DFT results

[r2SCAN, from the Fermi surface] L10 PdZn: ⟨ωp⟩ = 7.45 eV
[r2SCAN, from the Fermi surface] tetragonal niobium sulfide (Nb2S) (No. 129): ⟨ωp⟩ = 3.65 eV